Calculated properties

| Formula | Symmetry | Theory | Result |
|---|---|---|---|
| S₃Sb₂ | R3̄m, no. 166 | r²SCAN+D3(BJ) | volume of the conventional unit cell (hexagonal axes) 363.6 Å³; number of formula units Z 3; volume per atom 24.24 Å³ |
| RaMgAcTaO6 | P21/m | DFT-r2SCAN | volume of the conventional unit cell 273.6 Å³; number of atoms in the cell 20 |
| CrSSe₃TiZn | Pmm2, no. 25 | r²SCAN+rVV10 | volume of the conventional unit cell (28 atoms) 565.3 Å³ |
| C₂₇H₂₀OS₂ | P1̄, no. 2 | rVV10 | volume of the conventional unit cell 1024 Å³; number of formula units Z 2; volume per atom 10.24 Å³ |